Simulation summary

LiCrP2Se6 in C2; r2SCAN+rVV10; saturation magnetic polarisation J$_{s}$ 0.15 T
FeGe (iron germanide) in C2/m; DFT-r2SCAN; saturation magnetic polarisation J$_{s}$ 0.93 T; spin polarization at the Fermi level -23 % [experiment: FeGe (B20, P213): saturation moment per atom 0.5 μB (bulk, field-saturated helimagnet)]
HfNi5 in Cmmm; DFT-r2SCAN; saturation magnetic polarisation J$_{s}$ 0.19 T; spin polarization at the Fermi level -55 %
C$_{14}$H$_{12}$CuN$_{2}$O$_{10}$ in P$\bar{1}$; r2SCAN+rVV10; saturation magnetic polarisation J$_{s}$ 0.032 T
NiPd$_{8}$Au$_{2}$ in P$\bar{1}$; DFT-r2SCAN; saturation magnetic polarisation J$_{s}$ 0.22 T; spin polarization at the Fermi level -59 %
Na3Zn2PdO6 in C2/m; DFT-r2SCAN; saturation magnetic polarisation J$_{s}$ 0.091 T; spin polarization at the Fermi level -99 %
C20H20MnN6O10 in P-1; r2SCAN+rVV10; saturation magnetic polarisation J$_{s}$ 0.11 T
LiPuRuRh in F$\bar{4}$3m; DFT-r2SCAN; saturation magnetic polarisation J$_{s}$ 0.74 T; spin polarization at the Fermi level 93 %
Cr2Se3 in C2/m; DFT-r2SCAN; saturation magnetic polarisation J$_{s}$ 0.70 T; spin polarization at the Fermi level 100 %
RbNp2Cl8 in P-1; r2SCAN+U; saturation magnetic polarisation J$_{s}$ 0.28 T; spin polarization at the Fermi level 100 %
Na$_{3}$PaNp$_{2}$Te$_{6}$ in C2/m; r2SCAN+rVV10; saturation magnetic polarisation J$_{s}$ 0.30 T; spin polarization at the Fermi level 100 %
Cs$_{6}$Au$_{2}$O in P2$_{1}$/c; DFT-r2SCAN; saturation magnetic polarisation J$_{s}$ 0.019 T; spin polarization at the Fermi level -21 %
RbTlNpF$_{6}$ in P$\bar{3}$1c; r2SCAN+U; saturation magnetic polarisation J$_{s}$ 0.18 T
Fe$_{5}$As$_{4}$ in I4/m; DFT-r2SCAN; saturation magnetic polarisation J$_{s}$ 1.00 T; spin polarization at the Fermi level 12 %
CaV3O(PO4)3 in P21; r2SCAN+U; saturation magnetic polarisation J$_{s}$ 0.29 T
Sr$_{6}$GaN$_{2}$ in C2/m; r2SCAN+rVV10; saturation magnetic polarisation J$_{s}$ 0.032 T; spin polarization at the Fermi level 33 %
NiPd$_{5}$ in Cmmm; DFT-r2SCAN; saturation magnetic polarisation J$_{s}$ 0.40 T
NiPt(NH$_{3}$)$_{4}$(C$_{2}$O$_{4}$)$_{2}$·4H$_{2}$O in I222; r2SCAN+U+rVV10; saturation magnetic polarisation J$_{s}$ 0.062 T
Rb$_{2}$NpPuSe$_{4}$ in P2/m; r2SCAN+rVV10; saturation magnetic polarisation J$_{s}$ 0.41 T
VFe5Rh6 in P2/m; DFT-r2SCAN; saturation magnetic polarisation J$_{s}$ 1.42 T; spin polarization at the Fermi level -63 %
Cs$_{2}$AcPu$_{2}$O$_{7}$ in I4/mmm; r2SCAN+U; saturation magnetic polarisation J$_{s}$ 0.36 T
C$_{12}$H$_{12}$FeO$_{6}$ in P2$_{1}$/c; r2SCAN+rVV10; saturation magnetic polarisation J$_{s}$ 0.16 T
Fe$_{3}$Rh$_{4}$Cu in R$\bar{3}$m; DFT-r2SCAN; saturation magnetic polarisation J$_{s}$ 1.51 T; spin polarization at the Fermi level -45 %
Sc$_{3}$I$_{7}$Cl in Cm; r2SCAN+rVV10; saturation magnetic polarisation J$_{s}$ 0.030 T; spin polarization at the Fermi level 100 %
RbNiPaTe3 in P21/m; r2SCAN+rVV10; saturation magnetic polarisation J$_{s}$ 0.005 T; spin polarization at the Fermi level 67 %
Eu$_{2}$AmTaO$_{6}$ in P2$_{1}$/c; DFT-r2SCAN; saturation magnetic polarisation J$_{s}$ 1.61 T
NpS$_{3}$ (neptunium trisulfide) in P2$_{1}$/m; r2SCAN+rVV10; saturation magnetic polarisation J$_{s}$ 0.37 T; spin polarization at the Fermi level 100 %
Gd$_{2}$ICl$_{5}$ in Pm; r2SCAN+rVV10; saturation magnetic polarisation J$_{s}$ 0.76 T
RhPt6Ag in P4/mmm; DFT-r2SCAN; saturation magnetic polarisation J$_{s}$ 0.28 T; spin polarization at the Fermi level -4 %
SrPuO$_{2}$(TeO$_{3}$)$_{2}$ in C2/m; r2SCAN+rVV10; saturation magnetic polarisation J$_{s}$ 0.12 T
Gd$_{2}$Co$_{7}$B$_{3}$ in P6/mmm; DFT-r2SCAN; saturation magnetic polarisation J$_{s}$ 0.12 T [experiment: saturation moment per atom 0.817 μB]
FrEuO$_{2}$ in P6$_{3}$/mmc; DFT-r2SCAN; saturation magnetic polarisation J$_{s}$ 0.87 T